Computed values

formula & space group & case & method & result \\
\hline
Lu2CN2O2 & P63/mmc & - & GGA-PBEsol & energy of formation -2.2 eV per atom \\
CoNi & R-3m & - & r²SCAN & field gradient Vzz (Co) 0.85 ×10²¹ V/m²; field gradient's asymmetry (Co) 0.00; quadrupole coupling size (Co) 8.63 MHz; highest NQR line (Co) 1.85 MHz; field gradient Vzz (Ni) 0.67 ×10²¹ V/m²; field gradient's asymmetry (Ni) 0.00 \\
YMoB4 & Pbam & (010) face, top layer B, then B and Y, from the bulk band edges & r²SCAN & surface electron affinity 4.1 eV \\
ordered Hf0.5Ti0.5SeTe & P2/m & ε_[010] = +2%, uniaxial & rVV10 & lowest optical phonon at the zone centre (negative if imaginary) -78.41 cm⁻¹ \\
MgBeSi2P4 & I-4 & - & MS1 & hole mass (harmonic mean over directions) 0.442 m_e \\
ordered In0.4Ga0.4Al0.2As0.6P0.4 & Cm & - & GGA-PBEsol & hole mass (harmonic mean over directions) 0.116 m_e; shear modulus (Hill average) 37.29 GPa; Young's modulus (Hill average) 94.75 GPa; highest zone-centre vibration of the computed cell 403.5 cm⁻¹; energy of mixing from In2Ga2AlP5 and In2Ga2AlAs5 in the Imm2 structure 6.367 meV/atom; Poisson's ratio (Hill average) 0.271 \\
TaVMo14 & Cmmm & - & r²SCAN & mean Bader basin volume (Ta) 14.9 Å³; mean Bader basin volume (V) 11.0 Å³; mean Bader basin volume (Mo) 16.0 Å³ \\
Li2ReS3 & R-3c & - & GGA-PBEsol & volume 14 Å³ per atom \\